First-principles data

At the r2SCAN level, La₃Y₃P₂As₄ in C2 shows a shortest distance from As to its first shell of neighbours of 2.931 Å and a longest distance from As to its first shell of neighbours of 3.057 Å.